CdCu2SiTe2S2 (Fmm2), electron trapped by its own lattice distortion / DFT (r2SCAN) (remark: no self-trapped carrier was found) / EST: 0.00 eV